Computed values

Compound	Space group	Case	Functional	Result	experiment
TiRhSn	P63/mmc, no. 194	-	r²SCAN	bare conduction-electron plasma energy E_p 3.47 eV; minimum Drude plasma frequency over polarization directions 3.36 eV; energy of the lowest-lying plasmon 18.52 eV; −ε_1/ε_2 at 633 nm 0.06; α_s (opaque sample) 44 %; daylight transmittance of a 10 nm film 32 %	-
KY2CuS4	Cmcm, no. 63	-	r²SCAN	pressure coefficient of the band gap dE_g/dP -33.2 meV/GPa; calculated change in band gap per unit volumetric strain 1.91 eV; calculated volume deformation potential of the minimum direct band gap 1.52 eV; bulk modulus 57.5 GPa	-
Fddd RuGa2(010) on P41212 TeO2(101)	-	-	r²SCAN+rVV10	work per unit area to separate the interface into two free surfaces 1.38 J m-2; minimum distance across the interface d_min 1.90 angstrom; interface dipole potential step ΔV 0.25 eV	-
Y4Mg3Zn(001) slab	P4/mmm, no. 123	-	r²SCAN	specific surface energy 1.0 J m-2	-
VPd7Ge2	I4/mmm, no. 139	-	r²SCAN	ΔH_f -0.4 eV/atom	-
Sc5GeSe5(001) slab	C2/m, no. 12	terminated by half a plane of Se over ScSe	r²SCAN	outward displacement of the outermost Se atoms relative to the slab centre 0.01 angstrom	-
zinc silicate	I-42m, no. 121	holes	r²SCAN with spin–orbit coupling	Seebeck coefficient S at T = 600 K and doping concentration 1e+18 cm⁻³ 742 μV/K; Seebeck coefficient S at T = 600 K and doping concentration 1e+19 cm⁻³ 544 μV/K; Seebeck coefficient S at T = 600 K and doping concentration 1e+20 cm⁻³ 348 μV/K; Seebeck coefficient S at T = 600 K and doping concentration 1e+21 cm⁻³ 169 μV/K	-
bismuth oxysulfide	Pnnm, no. 58	-	Boltzmann equation in r²SCAN+rVV10	Wigner coherence term as a fraction of the total lattice thermal conductivity at 300 K (r2SCAN, Boltzmann transport) 16.60 %; κ_L anisotropy (max/min) at 300 K from the r²SCAN phonon BTE 1.90; minimum principal component of κ_ph(300 K) from the BTE at the r²SCAN level 1.20 W/m·K; average phonon linewidth-to-frequency ratio at 300 K from the Boltzmann transport equation with r2SCAN 6.44 %; orientation-averaged phonon thermal conductivity at 300 K from r²SCAN Boltzmann transport calculations 1.89 W/m·K	-
Ti3ZnCN	P-3m1, no. 164	-	r²SCAN	lattice parameter along the a axis 3.049 angstrom; c-axis lattice parameter 18.20 angstrom	-
niobium arsenide	I41md, no. 109	shear strain of +1.5% between the [100] and [001] directions	GGA-PBEsol	energy relative to the unstrained structure 0.791 meV/atom; shear stress τ 1.142 GPa	-
Tl6SI4	P4/mnc, no. 128	structure from r2SCAN with the rVV10 vdW correction	G₀W₀@r²SCAN, plus r²SCAN's shift by spin-orbit coupling	calculated minimum vertical gap between the valence and conduction bands 2.36 eV	band gap = 2.04 eV (direct)
RhPd4	R-3m, no. 166	-	r²SCAN	ΔH_f 0.0 eV/atom	-